[PET-OMAD-S (machine-learned potential)] CdSiP2 (I-42d): VRH shear modulus G = 37.85 GPa, Hill-averaged Young's modulus = 98.29 GPa, C11 = 120.5 GPa, C12 = 64.46 GPa, C13 = 64.90 GPa, C33 = 104.5 GPa
[r2SCAN+rVV10 with HSE06 band edges] BeZnTe2 (Pmn21), Be-site Li, under the most favorable growth conditions for the defect: E_form (E_F at midgap) = -0.25 eV
[r²SCAN] GaCu3Ti (Cmcm): absolute value of the nuclear quadrupole coupling constant of gallium = 16.8 MHz, highest pure quadrupole resonance frequency of gallium = 8.53 MHz
[BEEF-vdW] V2WZrC4 (C2/m): formation energy = -0.39 eV per atom
[r2SCAN+rVV10] ScY2LaSe6 (R3): elastic tensor component C11 = 92.4 GPa, elastic tensor component C12 = 56.3 GPa, elastic tensor component C13 = 46.6 GPa, elastic tensor component C33 = 80.7 GPa, elastic tensor component C44 = 26.0 GPa, elastic tensor component C14 = -3.4 GPa
[r²SCAN] Sc6Ni2Cu (Immm): free-carrier plasma energy without interband screening = 1.61 eV, minimum principal-axis bare plasma energy ħω_p,min = 1.49 eV, lowest plasmon frequency = 13.17 eV, plasmonic FOM (−Re ε/Im ε) at 633 nm = 0.15, solar absorptance of an opaque sample = 42 %, VLT (10 nm film) = 28 %
[r²SCAN] ZnRu2Ba2Sb4 (P2/m): ρ = 7.04 g/cm3, signed distance to the hull of all other phases (positive above) = 109 meV atom⁻¹, cohesive energy (E_coh) = 3.73 eV per atom, density of states at the Fermi level = 0.30 per eV per atom
[PBEsol] ZrHf3O8 (P-42m): formation energy = -3.62 eV per atom
[HSE06] NbYRa2O6 (Fm-3m): computed minimum direct band gap = 4.50 eV, computed SOC-corrected band gap = 4.48 eV, computed lowest direct energy gap with spin–orbit effects = 4.50 eV
[HSE06] Nb2O5 glass, Nb-site Si, averaged over sites (remark: this method missed its lab check; a learned potential made the glass; only 1 of 6 sites gave a value): unrelaxed charge transition level from E_VBM, -1 → 0 in the -1 geometry = 0.01 eV, E_CBM − ε_vert(-1→0) = 4.22 eV
[r2SCAN+rVV10] indium monotelluride (InTe) (P63/mmc): formation energy = -0.38 eV per atom [experimental value: InTe (I4/mcm): formation enthalpy -17.2 kcal/mol (298 K)]
[SevenNet-l3i5 (machine-learned potential)] B4P3As (Amm2), using the B4P3Sb cell parameters: compression modulus = 118 GPa
[r²SCAN] NiMn3Mo2 (P63/mmc): Mo-site V_zz = 1.91 ×10²¹ V/m², molybdenum electric field gradient (EFG) asymmetry parameter = 0.94, absolute value of the nuclear quadrupole coupling constant of molybdenum = 1.01 MHz, highest pure quadrupole resonance frequency of molybdenum = 0.271 MHz, Mn-site V_zz = 1.62 ×10²¹ V/m², manganese electric field gradient (EFG) asymmetry parameter = 0.00
[rVV10] Cs2AgCl (P4/mmm) (remark: doubtful: it includes the strain energy of another functional's geometry): formation energy = -1.10 eV per atom
[r²SCAN] K2NaFeO3 (Cmme): mean atomic volume = 16.1 A^3/atom
[r2SCAN+rVV10] La4SbTe3 (Cmmm): mean interband ε″ (800–2500 nm) = 1.5
[r2SCAN+rVV10] BaLaAgTe2Se (Cmcm), at 300 K: lattice thermal conductivity along the a axis within a single 100 nm grain = 1.6 W/mK, b-axis κ_ph within one 100 nm crystallite = 0.91 W/mK, lattice thermal conductivity along the c axis within a single 100 nm grain = 1.2 W/mK
[r2SCAN+rVV10] Fr2Se2 (Immm): Se–Se nearest-neighbor distance = 2.39 Å, minimum Fr–Se interatomic distance = 3.68 Å
[r²SCAN] GaNi2Zr2Sb (I-42d): valence-band hole effective mass within the ab plane = 1.3 m0, hole effective mass along [001] = 1.8 m0
[r²SCAN] Ag3CuBa4 (Pmm2): rigidity modulus = 10.4 GPa, elastic modulus = 27.0 GPa, Poisson's ratio σ = 0.30, ρ = 5.47 g/cm3, bulk modulus = 21.3 GPa, universal anisotropic index = 0.62
[r²SCAN] Pd6PtGe2 (R-3m) (remark: elastically unstable): elastic tensor component C11 = 183 GPa, elastic tensor component C12 = 215 GPa, elastic tensor component C13 = 131 GPa, elastic tensor component C33 = 269 GPa, elastic tensor component C44 = 12.6 GPa, elastic tensor component C14 = 31.9 GPa
[r2SCAN+rVV10] Pu2YK3Se6 (C2/m): net magnetization = 0.00 μB per atom
[r2SCAN shifted to the HSE06 gap + spin-orbit coupling] Bi2Au3K3 (R-3m): long-wavelength index of refraction = 3.61, electronic contribution to the dielectric constant = 13.0, 589 nm refractive index = 4.51, birefringence in the long-wavelength limit = 0.061, Δn(589 nm) = 0.037, threshold energy for direct absorption of 1 per micrometer = 0.84 eV
[HSE06 + spin-orbit coupling] protactinium pentachloride (PaCl5) (C2/c), p-type transport: Seebeck coefficient at 600 K and a carrier concentration of 1e+18 cm⁻³ = 711 uV/K, Seebeck coefficient at 600 K and a carrier concentration of 1e+19 cm⁻³ = 513 uV/K, Seebeck coefficient at 600 K and a carrier concentration of 1e+20 cm⁻³ = 317 uV/K, Seebeck coefficient at 600 K and a carrier concentration of 1e+21 cm⁻³ = 139 uV/K